Simulation summary

| compound | symmetry | case | theory | remark | result |
|---|---|---|---|---|---|
| Nb2Fe5SiB2 | P4/mbm | 57Fe Mössbauer spectrum | r²SCAN | - | mean isomer shift against α-iron -0.02 mm/s |
| α-cobalt | P63/mmc | - | r²SCAN | doubtful: the result may have an error that comes from the set-up or the analysis | lowest optical phonon at the zone centre (negative if imaginary) -279.1 cm⁻¹ |
| δ-Pd2Al3 | - | - | r²SCAN | - | states at the Fermi level 0.22 per eV per atom |
| C28H40O2 | P-1 | - | r2SCAN+rVV10 | - | calculated least direct gap 1.45 eV |